Computed values

Task: estimate the DFT (r2SCAN) result for FeRhIn6 [Pmn21].
Answer: net magnetic moment μ 0.0 Bohr magnetons per atom

Q: What does vdW-DF2 give for a neutral native Nb interstitial (Nb_i) in orthorhombic Cs5Nb2S4Br9 [Immm] (40-atom simulation cell, with respect to the elemental phases) (remark: doubtful: it includes the strain energy of another functional's geometry)?
A: The ΔE_f is -0.7 eV.

Task: estimate the HSE06+SOC result for electron transport in rhombohedral Ca2Pd3O8 [R-3m].
Answer: Seebeck coefficient S at T = 300 K and doping concentration 1e+18 cm⁻³ -693 μV/K, Seebeck coefficient S at T = 300 K and doping concentration 1e+19 cm⁻³ -495 μV/K, Seebeck coefficient S at T = 300 K and doping concentration 1e+20 cm⁻³ -299 μV/K and Seebeck coefficient S at T = 300 K and doping concentration 1e+21 cm⁻³ -116 μV/K

Q: What does r²SCAN+U give for rhombohedral CrSb3(PO4)6 [R3]?
A: The Cr 3d electron count per atom (filled states) is 4.0, the chromium 3d band centre (filled states only, valence band top at zero) is -1.97 eV, the Sb 5s electron count per atom (filled states) is 0.6, the antimony 5s band centre (filled states only, valence band top at zero) is -11.32 eV, the Sb 5p electron count per atom (filled states) is 1.1 and the antimony 5p band centre (filled states only, valence band top at zero) is -7.92 eV.

Task: estimate the r²SCAN+rVV10 result for monoclinic Cs2Ga2As2O [C2/m] (at a temperature of 300 K).
Answer: frequency ω at which the normalized cumulative κ_L reaches 50% 37 cm^-1 and frequency ω at which the normalized cumulative κ_L reaches 90% 123 cm^-1

Task: estimate the the study of adsorption in HSE06 (starting from r²SCAN's structures) result for the (110) surface of Heusler Cu2TiAl.
Answer: energy of hydrogen adsorption with the Heyd–Scuseria–Ernzerhof (HSE06) functional -0.84 eV

Task: estimate the r²SCAN shifted to the HSE06 gap result for Ba3Lu2O6 [I4/mmm].
Answer: refractive index n (λ → ∞) 1.95, high-frequency dielectric constant ε_∞ 3.79, index of refraction n for 589 nm light 1.99, optical anisotropy Δn in the long-wavelength limit 0.078, 589 nm birefringence 0.088 and Abbe no. 33

Q: What does DFT-PBEsol give for orthorhombic GeSnC [Ima2] (at 9 GPa)?
A: The volume per atom is 16 Å^3/atom.